Simulation summary

Sc4Hf3O12 (space group P-1) by DFT-r2SCAN → unit cell volume (19 atoms) 224.0 Å³
β-K3AlF6 by LAK → unit cell volume 1479 Å³, number of atoms in the cell 100
Li2GeMoO6 (space group R-3) by PET-MAD-S 1.6 (machine-learned potential) → unit cell volume (hexagonal axes) 283.5 Å³, number of atoms in the cell 30, volume per atom 9.449 Å³
InGaAl2P4 (space group P-4m2) by PBEsol+D3 → unit cell volume (8 atoms) 170.5 Å³, volume per atom 21.31 Å³
GaTi8N4 (space group I4/m) by DFT-r2SCAN → unit cell volume 324.7 Å³, number of atoms in the cell 26, volume per atom 12.49 Å³
ZrTiO4 (space group Pmma) by PET-OMAD-S (machine-learned potential) → unit cell volume 152.6 Å³, number of atoms in the cell 12
ZnCd4S2Te3 (space group R3m) by MACE-MPA-0 (machine-learned potential) → unit cell volume (hexagonal axes) 929.7 Å³, number of formula units Z 3, volume per atom 30.99 Å³
Mg3Y2Au2 (space group Cmmm) by DFT (LDA) → unit cell volume (Z = 2) 318.3 Å³
tetragonal BaZn2As2 by r2SCAN+rVV10 → unit cell volume (Z = 2) 226.4 Å³, volume per atom 22.64 Å³
Zn5Hg3S8 (space group P3m1) by PET-OMat-S (machine-learned potential) → unit cell volume 361.5 Å³, number of formula units Z 1, volume per atom 22.59 Å³
LiNi3O4 (space group Pm-3m) by DFT-r2SCAN → unit cell volume 67.68 Å³, number of atoms in the cell 8
La2Pd4P3 (space group I-4m2) by vdW-DF3-opt2 → unit cell volume (18 atoms) 338.2 Å³
LiTm2AsS2 (space group P-3m1) by DFT-HSE06 → unit cell volume 126.2 Å³, number of formula units Z 1, volume per atom 21.04 Å³
N2H3I3 (space group P21/m) by r2SCAN+D4 → unit cell volume (16 atoms) 331.8 Å³
Ti3NiN (space group I4/mcm) by r2SCAN+rVV10 → unit cell volume (20 atoms) 257.4 Å³
SrMn4(PO4)6 (space group R-3) by r2SCAN+U → unit cell volume (hexagonal axes, 105 atoms) 1235 Å³, volume per atom 11.76 Å³